DFT results

At the r2SCAN level, chalcopyrite zinc germanium phosphide [I4̄2d, #122] shows a conventional cell volume (16 atoms) of 318.2 Å³.